Simulation summary

Sr2BiSbO6 (R-3, No. 148) by DFT (r2SCAN) -> volume 14.8 Å³/atom